Crystal & Symmetry & Functional & Valence-band density-of-states effective mass [m_e] & Effective density of states in the valence band at 300 K [cm⁻³] & Energy spacing of the two uppermost valence bands [eV] \\
\hline
C20H24N2O14Rb2 & P-1 & r²SCAN+rVV10 & 2.0 & 7.3e+19 & 0.21 \\
C34H28CaN2O8P2 & C2 & r²SCAN+rVV10 & 9.9 & 7.8e+20 & 0.11 \\
ZnCuBr$_{3}$ & C2/m, no. 12 & r²SCAN+rVV10 & 5.4 & 3.1e+20 & 0.10 \\
C6H12CaO12Zn & C2/c & r²SCAN+rVV10 & 13 & 1.2e+21 & 0.00 \\
C$_{16}$H$_{12}$CdN$_{2}$O$_{8}$ & P2/c, no. 13 & r²SCAN+rVV10 & 18 & 1.9e+21 & 0.00 \\
Tl$_{3}$SCl & C2/m, no. 12 & r²SCAN+rVV10 & 0.77 & 1.7e+19 & 0.79 \\
InPbS$_{2}$Br & P2$_{1}$/m, no. 11 & r²SCAN+rVV10 & 2.9 & 1.2e+20 & 0.20 \\
AgC$_{4}$NH$_{3}$I & P$\bar{1}$, no. 2 & r²SCAN+rVV10 & 2.8 & 1.2e+20 & 0.19 \\
RbHg3Br7 & C2/m & r²SCAN+rVV10 & 4.2 & 2.1e+20 & 0.06 \\
C$_{20}$H$_{20}$N$_{2}$O$_{8}$Zn & P$\bar{1}$, no. 2 & r²SCAN+rVV10 & 12 & 1e+21 & 0.82 \\